Crystal	Space group	System	Functional	Conduction band minimum below the vacuum level [eV]
(110) K1 Na1 Pd1 Se2 surface	Cmc2_1	7.1 Å thick layer	HISS	2.90
(100) As1 Sb2 Se2 surface	C2/m	Se-terminated, with Sb and As beneath, from the bulk band edges	r²SCAN+rVV10	4.84
(010) C16H26Cu2N4O12 surface	P-1	terminated by H (out of H2O), with 2 H (out of 6 H), C, H (out of H2O), H, C, H (out of HO), C and CO2 beneath, from the bulk band edges	HSE06	2.73
Cs2H2SiP4O14	P-1	(10-1) surface, ending in H (out of HP) over O, Cs, O, P (out of HP) and O, from the bulk band edges	HSE06	0.28
Pb3P2S8	P213	(110) surface, ending in S over half a plane of Pb2S4, S, P, S, Pb, Pb and S, from the bulk band edges	r²SCAN+rVV10	3.58
CaCu3O4	Pm-3n	(110) surface, ending in half a plane of CuO2 over Cu, from the bulk band edges	r²SCAN	5.49
(101) Ruddlesden–Popper Sr3Ti2O7 surface	I4/mmm	terminated by half a plane of Sr, with O, Sr and O beneath, from the bulk band edges	r²SCAN	1.95
(2-1-11) B2 Bi1 F1 O4 surface	P3_2	O-terminated, with BO beneath, from the bulk band edges	r²SCAN	2.23
(10-10) Ge3 La4 S12 surface	R3c	S-terminated, with Ge beneath, from the bulk band edges	r²SCAN	3.89
(010) Ca2 Ga2 O5 surface	Ima2	terminated by half a plane of O, with O beneath, from the bulk band edges	r²SCAN	3.67
(11-20) Mg4 Se5 Zn1 surface	R3m	8.3 Å thick layer	HSE06	3.22
(010) Hg1 I1 Sb1 Te1 surface	Cm	8.5 Å thick layer	r²SCAN	4.21
LaLuO3	Pnma	(100) surface, ending in 2 O over LaO, from the bulk band edges	r²SCAN	0.91
SrMnO(BO3)	Pnma	(001) surface, ending in B over 2 O, from the bulk band edges	r²SCAN+U	3.22
(100) Ag1 S1 Sb1 surface	Pnma	6.2 Å thick layer	mBEEF	4.38
Ga2SSe2	Cm	(010) surface, 5.6 Å film	r²SCAN	4.00